Calculated properties

When WSe$_2$(0001) (P6$_3$/mmc) on CuAlO$_2$(01$\bar{1}$2) (R$\bar{3}$m) is calculated with r2SCAN+rVV10, the work of separation is 0.46 J m⁻², the minimum atom–atom distance between film and substrate is 3.07 Å and the interface dipole is -0.11 eV.
We ran r2SCAN+rVV10 on In$_3$AsP$_2$ [Cc] (at 300 K) and found that its lattice thermal conductivity along the a axis within a single 100 nm grain is 7.2 W/mK, its b-axis lattice thermal conductivity of a single 100 nm grain is 6.5 W/mK and its κ$_L$ ∥ c (within one 100 nm grain) is 7.3 W/mK.
When La$_2$CdGe$_3$ [Pnma] is calculated with r2SCAN, the Δω = ω(compressed) − ω$_0$ of the highest Raman-active mode at 1% linear compression is 8.89 cm^-1.
When BiMnVO5 [P-1] is calculated with r2SCAN+U, the electron effective mass at 4° from the c axis is 1.4 m0, the electron effective mass at 8° from the normal to the ac plane is 6.2 m0 and the electron effective mass at 14° from the a axis is 12 m0.
We ran HSE06 on a nearest-neighbor $\mathrm{Be_{Si}}$–$\mathrm{H_{i}}$ pair in 4H-SiC and found that its total spin moment for q = 0 is 1 μB and its total spin moment for q = -1 is 0 μB.
When C8H5NOS2 [Pna21] is calculated with r2SCAN+rVV10, the electron effective mass m* is 4.10 m0.
We ran r2SCAN on NbPdGa [P6$_3$/mmc] and found that its 400–700 nm absorption cross section per volume of a sphere in water in the small-particle limit is 14 μm²/μm³ and its 700–1350 nm absorption cross section per volume of a sphere in water in the small-particle limit is 4.1 μm²/μm³.
We ran r2SCAN on Li$_3$Mg$_2$BiO$_6$ [C2/m] (remark: doubtful) and found that its direction-averaged hole mass m$_h$ (harmonic mean) is 1.507 m0.